Simulation summary

Pb2SnTiO6 (space group Amm2) by DFT-PBE → unit cell volume (Z = 2) 276.2 Å³
Ba2SrZr2O7 (space group I4/mmm) by DFT-r2SCAN → volume of the conventional unit cell 378.7 Å³, number of formula units Z 2
TiVGe (space group P4/nmm) by DFT-PBEsol → cell volume V (Z = 2) 87.79 Å³
RuIn3 (space group P42/mnm) by DFT-r2SCAN → volume of the unit cell 359.8 Å³, number of formula units Z 4
Zn4SeO3 (space group P-43m) by PET-MAD-S 1.6 (machine-learned potential) → unit-cell volume 112.1 Å³, number of formula units Z 1
CuAlTe2 (space group P3m1) by AM05 → unit cell volume 109.1 Å³, number of atoms in the cell 4
CsInBr3 (space group Fm-3m) by AM05 → unit cell volume 1535 Å³, number of atoms in the cell 40
cubic antiperovskite Ca3GeO (space group Pm-3m) by MACE-MPA-0 (machine-learned potential) → cell volume V 109.3 Å³, number of atoms in the cell 5
Ga2NSb (space group Pmc2_1) by HISS → volume of the unit cell 146.2 Å³, number of atoms in the cell 8
LiThCuP2 (space group P3m1) by DFT-r2SCAN → cell volume V 94.80 Å³, number of atoms in the cell 5
Zr4CN2O (space group Cmmm) by DFT-HSE06 → unit cell volume (16 atoms) 195.0 Å³
Zn2SbN3 (space group Imm2) by r2SCAN+rVV10 → unit cell volume 153.7 Å³, number of formula units Z 2, volume per atom 12.81 Å³
Sc2FeRh4AlB2 (space group P4/mbm) by DFT-r2SCAN → unit-cell volume 251.4 Å³, number of formula units Z 2, volume per atom 12.57 Å³
rock-salt lanthanum antimonide by MACE-MPA-0 (machine-learned potential) → unit cell volume (8 atoms) 282.8 Å³, volume per atom 35.35 Å³
YSc2AlN4 (space group Pm) by SCAN → volume of the unit cell 108.9 Å³, number of formula units Z 1
Si2H6BrCl (space group P-1) by r2SCAN+D4 → cell volume (20 atoms) 338.2 Å³
mercury telluride (space group F-43m) by r2SCANh → volume of the conventional unit cell (Z = 4) 281.1 Å³, volume per atom 35.14 Å³
HgZnTe2 (space group I-42d) by r2SCAN+rVV10 → unit cell volume (16 atoms) 498.4 Å³
TiCr2S6 (space group C2/m) by r2SCAN+rVV10 → unit cell volume (Z = 2) 321.2 Å³, volume per atom 17.85 Å³
ScZr2Al6 (space group P6/mmm) by DFT-r2SCAN → volume of the unit cell 162.2 Å³, number of formula units Z 1, volume per atom 18.02 Å³
Pb4TeSO10 (space group Cm) by DFT-PBEsol → conventional cell volume (Z = 2) 531.3 Å³, volume per atom 16.60 Å³
RbCeBeSe3 (space group P2_1/m) by r2SCAN+rVV10 → unit cell volume (Z = 2) 360.6 Å³, volume per atom 30.05 Å³
IrSb3 (space group Im-3) by SevenNet-0 (machine-learned potential) → conventional cell volume 829.4 Å³, number of atoms in the cell 32
Zr6CO (space group P312) by DFT-PBEsol → unit-cell volume (Z = 1) 144.3 Å³
skutterudite cobalt triantimonide by PET-MAD-S 1.6 (machine-learned potential) → unit cell volume (Z = 8) 743.8 Å³
CsCu2H3 (space group Cmcm) by DFT-r2SCAN → unit cell volume (Z = 4) 415.7 Å³, volume per atom 17.32 Å³
InGa2PAs2 (space group P3m1) by PET-OMAD-S (machine-learned potential) → unit cell volume (Z = 1) 141.6 Å³, volume per atom 23.61 Å³
AuAg5 (space group P4/mmm) by DFT-r2SCAN → cell volume V (6 atoms) 103.8 Å³
SbSeI (space group Pnma) by rev-vdW-DF2 → cell volume V (Z = 4) 382.1 Å³
Ba4CaTe5 (space group I4/mmm) by PET-OMat-S+D3(BJ) (machine-learned potential) → cell volume V 814.0 Å³, number of formula units Z 2, volume per atom 40.70 Å³
rock-salt magnesium selenide by rVV10 → unit cell volume 169.2 Å³, number of atoms in the cell 8
SNF3 (space group Pnma) by HSE06+D3 (remark: doubtful: two programs disagree under rev-vdW-DF2) → cell volume 305.8 Å³, number of atoms in the cell 20